We ran r2SCAN+rVV10 on the (33-1) surface of Mg2ZnTe3 in Cc (ending in Mg2ZnTe3 over Mg2ZnTe3, from the bulk band edges) and found that its surface IP is 5.86 eV. We ran r2SCAN on trigonal ZrNb₃Mn₆Si₂ in P3m1 and found that its compression modulus is 127 GPa. We ran r2SCAN on monoclinic La₃Pt₄Cu₂ in C2/m and found that its compression modulus is 102 GPa. We ran r2SCAN on CdZnO2 in Pna21 and found that its electron Fröhlich parameter αe is 0.416, its conduction-band polaron binding energy is 25 meV, its polaronic electron mass is 0.12 m_0, its hole Fröhlich coupling constant is 1.45, its E_bind of the hole polaron is 89 meV and its polaron-renormalised hole mass is 2.2 m_0. We ran r2SCAN+rVV10 on tetragonal NaCaSb in P4/nmm and found that its theoretical density is 2.98 g/cm^3, its formation energy with respect to competing phases is 133 meV per atom and its atomization energy per atom is 2.87 eV per atom. When cubic Sc₄FeAl₃ in Im-3m is calculated with r2SCAN, the magnetization M is 0.07 μ_B/atom. We ran r2SCAN with HSE06 band edges on a Co substitutional on Hf (CoHf) in tetragonal ordered Hf₀.₇₅Zr₀.₂₅O₂ in I-42m (Wyckoff position 4d (0, 0.5, 0.25)) (remark: further charges may be stable) and found that its trap level Et − Ev (3+/2+) is 1.17 eV, its trap depth Ec − Et (3+/2+) is 4.98 eV, its trap level Et − Ev (2+/0) is 1.43 eV, its trap depth Ec − Et (2+/0) is 4.73 eV, its acceptor ionization energy (0/−) is 1.54 eV and its trap depth Ec − Et (0/−) is 4.62 eV. When Cu3ClI2 in Imm2 is calculated with PBEsol+D3(BJ), the polycrystalline shear wave velocity is 1.436 km s⁻¹ and the Debye characteristic temperature from elastic data is 169.3 K.